formula  symmetry  functional  result
Ti10CuSb5  I422  r2SCAN  unit-cell volume 571.8 Å³; number of formula units Z 2
CmW4C4  I4/m  r2SCAN  unit cell volume 228.6 Å³; number of atoms in the cell 18
DyRhBi  P-62m  r2SCAN  cell volume (9 atoms) 198.5 Å³
SrAgGa3  I4mm  r2SCAN  unit-cell volume (Z = 2) 213.2 Å³; volume per atom 21.32 Å³
Ba2SrTi3O9  P4mm  r2SCAN  cell volume 189.4 Å³; number of formula units Z 1; volume per atom 12.63 Å³
ordered Sc0.5Al0.5N  P63mc  r2SCAN+rVV10  unit cell volume (8 atoms) 90.00 Å³
RbCsAg3AuAs2  Cm  PBEsol  volume of the unit cell (16 atoms) 526.8 Å³
SrBiSbO6  P312  r2SCAN  unit cell volume (Z = 1) 137.4 Å³; volume per atom 15.27 Å³
Mn2Co3Ge  P-3m1  MACE-MPA-0 (machine-learned potential)  volume of the unit cell (6 atoms) 71.00 Å³
ordered In0.5Ga0.5P0.75As0.25  P3m1  HSE06  volume of the conventional unit cell (8 atoms) 189.2 Å³
HoFeGe2  P21/m  r2SCAN  unit cell volume 144.1 Å³; number of formula units Z 2; volume per atom 18.01 Å³
CsNaLiP  R3m  PBEsol  cell volume V (hexagonal axes) 356.6 Å³; number of atoms in the cell 12
Zn4AsS2Cl  I-4  HSE06  cell volume 349.0 Å³; number of atoms in the cell 16
Cd3SeTe2  P-6m2  PET-OMat-S (machine-learned potential)  unit cell volume (6 atoms) 164.7 Å³
Ca3Ag3AsSb2  P-62m  PBEsol  volume of the unit cell 206.0 Å³; number of atoms in the cell 9
NaLaAu2Sb2  P-3m1  r2SCAN+rVV10  volume of the conventional unit cell 152.2 Å³; number of formula units Z 1